First-principles data

- Cs2NaBiBr6 (cesium sodium bismuth bromide) (I4/m, No. 87): r2SCAN electronic permittivity 3.36
- NiCr2Se4 (C2/m): r2SCAN density 6.04 g/cm³, energy above competing phases 0 meV/atom, cohesive energy 3.80 eV/atom
- tantalum ditelluride, two-dimensional structure: PBE mean distance to the nearest neighbour 2.805 Å, height between the outermost atoms 3.657 Å, lattice constant a 3.685 Å, mean distance from the Te site to its 3 nearest neighbours 2.805 Å
- TlTaO2I2 (P4/mmm): r²SCAN+rVV10 (remark: without LO-TO splitting) top optical phonon 459 cm⁻¹
- GeSnC2 (P-4m2, No. 115): PBEsol+D3(BJ) calculated smallest direct gap 1.528 eV
- Mn5F6 (manganese fluoride) (R-3m, No. 166): r²SCAN+U energy of formation -2.08 eV per atom
- AlB2-type yttrium diboride: MACE-MPA-0 (machine-learned potential) (remark: without LO-TO splitting) top optical phonon 597 cm⁻¹
- BaBe(BF4)F3 (R3m): HSE06 calculated least direct gap 9.38 eV
- BaCo2V2O8 (R-3): r²SCAN+U density 4.82 g/cm³
- ScMoO3 (scandium molybdenum oxide) (R3c, No. 161): r2SCAN density 5.36 g/cm³, cohesive energy 6.39 eV/atom
- NiGa2Se4 (nickel gallium selenide) (I4/m, No. 87): DD-r²SCANH with spin-orbit coupling calculated band gap 2.16 eV
- Ga3PTe3 (C2221, No. 20): r²SCAN with spin-orbit coupling Rashba coefficient of the conduction edge in r2SCAN 0.38 eV Å, share of the conduction edge's spins on one axis in r2SCAN 59 %, overall share of the conduction edge's spins on one axis in r2SCAN 58 %, valley splitting of the valence edge in r2SCAN 0.000 meV
- K2Ca(CO3)2 (R-3m): r²SCAN+rVV10 density 2.69 g/cm³, energy above competing phases -18 meV/atom, cohesive energy 5.54 eV/atom [expt.: density 2.61 g/cm³ (bütschliite, X-ray density)]
- MgCdS2 (magnesium cadmium sulfide) (R-3m, No. 166): PBE static permittivity 24.9
- AgInGeSe4 (I-4, No. 82): r2SCAN volume 28.2 Å³ per atom
- Zn5Te4S (R3m, No. 160): r2SCAN density 5.40 g/cm³, energy above competing phases 48 meV/atom, cohesive energy 2.54 eV/atom